Calculated properties

Compound & Space group & Theory & Result \\
\hline
tetragonal Hg2SiSe4 & I-4 & r²SCAN+rVV10 & unit cell volume (Z = 2) 361.5 Å³; volume per atom 25.82 Å³ \\
tetragonal Hf2SiP3 & P-4m2 & r2SCAN & unit cell volume (6 atoms) 98.43 Å³; volume per atom 16.40 Å³ \\
La4Au6CuAgAl8 & I-42m & PBEsol & unit cell volume (40 atoms) 805.2 Å³; volume per atom 20.13 Å³ \\
tetragonal Nb16CsSi4Te16 & P4/m & r²SCAN+rVV10 & unit cell volume (37 atoms) 1050 Å³ \\